compound; space group; theory; remark; bulk over shear modulus; longitudinal sound speed [km/s]; transverse sound speed [km/s]; mean sound speed [km/s]; Debye temperature [K]; minimum lattice thermal conductivity [W/(m K)]
hexagonal In₆AuGe₂; P6̄2m; r²SCAN; metallic, and in good metals electrons carry most of the heat; 7.22; 2.88; 0.98; 1.12; 116; 0.33
WAl3; C2/m; r²SCAN; metallic, and in good metals electrons carry most of the heat; 1.42; 6.42; 3.87; 4.28; 517; 1.3
Fe3Al3Si2; P-1; r²SCAN; metallic, and in good metals electrons carry most of the heat; 1.58; 7.36; 4.31; 4.78; 613; 1.7
tetragonal Rh₆MnCr; P4/mmm; r²SCAN; metallic, and in good metals electrons carry most of the heat; 1.78; 6.02; 3.41; 3.79; 473; 1.3
hexagonal Fe₂CaBa₃O₉; P6₃/mmc; r2SCAN+U; -; 1.93; 5.75; 3.18; 3.55; 440; 1.2
orthorhombic Ga₂InPd; Cmcm; r²SCAN; metallic, and in good metals electrons carry most of the heat; 2.62; 4.10; 2.06; 2.31; 262; 0.66
rhombohedral Sc₈P₃Te₄Se; R3̄m; r²SCAN; metallic, and in good metals electrons carry most of the heat; 1.49; 5.61; 3.33; 3.69; 391; 0.87
monoclinic Cr₆C₃N; C2/m; r²SCAN; metallic, and in good metals electrons carry most of the heat; 1.36; 7.55; 4.60; 5.08; 718; 2.1
hexagonal Ga₃RhY₃Ge₂; P6̄2m; r²SCAN; metallic, and in good metals electrons carry most of the heat; 1.50; 5.15; 3.06; 3.39; 375; 0.86
cubic antiperovskite Ba₃AsN; -; r2SCAN+rVV10; -; 1.48; 3.98; 2.37; 2.63; 248; 0.49
monoclinic CrSe₂O₆; P2₁/c; r2SCAN+U; -; 1.45; 4.22; 2.53; 2.80; 343; 0.87
rhombohedral Pt₂PdSr; R3̄m; r²SCAN; metallic, and in good metals electrons carry most of the heat; 2.42; 4.10; 2.11; 2.37; 263; 0.65
Ca3Ni6Sn5; Immm; r²SCAN; metallic, and in good metals electrons carry most of the heat; 2.08; 4.45; 2.41; 2.68; 301; 0.73
tetragonal InZn₂Rh₄Zr; P4/mmm; r²SCAN; metallic, and in good metals electrons carry most of the heat; 2.46; 5.28; 2.71; 3.04; 366; 0.98
Ba2FeUO6; Fm-3m; r2SCAN+U; -; 2.00; 5.70; 3.12; 3.48; 423; 1.1
orthorhombic MoWSc; Imma; r²SCAN; metallic, and in good metals electrons carry most of the heat; 2.92; 5.15; 2.50; 2.81; 317; 0.81
MgMnPdPt; I-4m2; r²SCAN; metallic, and in good metals electrons carry most of the heat; 2.46; 4.52; 2.32; 2.60; 312; 0.83
La2SnGe; P21/m; r²SCAN; metallic, and in good metals electrons carry most of the heat; 1.68; 4.16; 2.40; 2.66; 256; 0.52
orthorhombic SnPd₅; Cmmm; r²SCAN; metallic, and in good metals electrons carry most of the heat; 3.51; 4.54; 2.06; 2.33; 277; 0.77
tetragonal Ag₂Ca₅Ge; I4/mcm; r²SCAN; metallic, and in good metals electrons carry most of the heat; 2.10; 4.05; 2.18; 2.44; 237; 0.50
monoclinic Sn₂PaRb₃S₆; C2/m; r2SCAN+rVV10; -; 2.04; 3.93; 2.14; 2.39; 233; 0.49
tetragonal Sn₃RuBa; I4mm; r²SCAN; metallic, and in good metals electrons carry most of the heat; 3.40; 3.54; 1.63; 1.84; 182; 0.42
orthorhombic InRh₆Mg₅; Immm; r²SCAN; metallic, and in good metals electrons carry most of the heat; 1.95; 5.39; 2.98; 3.32; 400; 1.0
hexagonal SnAgY; P6̄2m; r²SCAN; metallic, and in good metals electrons carry most of the heat; 1.80; 4.29; 2.42; 2.70; 280; 0.62